Calculated properties

L12 Ag3Mg; r²SCAN; cell volume: 69.96 Å³; number of formula units Z: 1
D023 TiAl3 (space group #139); optB86b-vdW; cell volume V: 250.6 Å³; number of formula units Z: 4; volume per atom: 15.66 Å³